{"compound": "orthorhombic Sc3Fe4Ge4", "space_group": "Immm, no. 71", "method": "Meep, on r²SCAN", "wire-grid polarisation extinction ratio for 365 nm light [dB]": 28.3, "wire-grid transmission for the passed polarisation at 365 nm [%]": 65}